Calculated properties

According to DFT (r2SCAN), gamma-MoC [P-6m2] has a unit cell volume (2 atoms) of 20.68 Å³. At the DFT-PBEsol level, NiAg6 [I4/mmm] shows a unit cell volume (14 atoms) of 220.0 Å³. At the GFN1-xTB (tight binding) level, Nb2W2S5Se3 [Pm] shows a unit cell volume of 206.9 Å³ and a number of formula units Z of 1. According to DFT (r2SCAN), Ni2Pt3Cu [P4/mmm] has a cell volume (6 atoms) of 79.56 Å³. At the DFT-PBEsol level, TaTi3Cu6Ga2 [Cm] (remark: doubtful: it relaxed to a cell whose proportions differ from the given one's by over 8%) shows a unit cell volume (24 atoms) of 329.9 Å³. At the PET-OMat-S (machine-learned potential) level, YMnC [P4/nmm] shows a cell volume V (6 atoms) of 90.06 Å³. According to DFT (r2SCAN), TiAlO3 [Pnma] has a cell volume V of 179.0 Å³ and a number of formula units Z of 4. According to r2SCAN+SOC, LuPd2Ag [C2/m] has a cell volume (8 atoms) of 137.5 Å³. At the rigid-ion Morse (force field) level, Cu2O [Pn-3m] shows a unit-cell volume of 77.87 Å³ and a number of atoms in the cell of 6. According to hybrid DFT (HSE06), Sc3PdNi2 [P4/mmm] has a unit-cell volume of 98.68 Å³, a number of atoms in the cell of 6 and a volume per atom of 16.45 Å³. According to DFT (r2SCAN), Ga2GeSe [I-42d] has a cell volume V of 380.0 Å³, a number of formula units Z of 4 and a volume per atom of 23.75 Å³. According to DFT (r2SCAN), IrPt5 [P2/m] has a cell volume V (6 atoms) of 90.64 Å³ and a volume per atom of 15.11 Å³. At the DFT (LDA) level, zinc(II) oxide [F-43m] shows a unit cell volume of 90.88 Å³ and a number of formula units Z of 4. According to rev-vdW-DF2, 1T-PtSe2 [P-3m1] has a volume of the conventional unit cell of 61.68 Å³, a number of atoms in the cell of 3 and a volume per atom of 20.56 Å³. At the DFT (r2SCAN) level, Hg2CdTe2Se [Cmc21] shows a conventional cell volume (24 atoms) of 798.2 Å³ and a volume per atom of 33.26 Å³. According to r2SCAN+D4, ZnMoTeO6 [P21212] has a unit cell volume (18 atoms) of 237.6 Å³.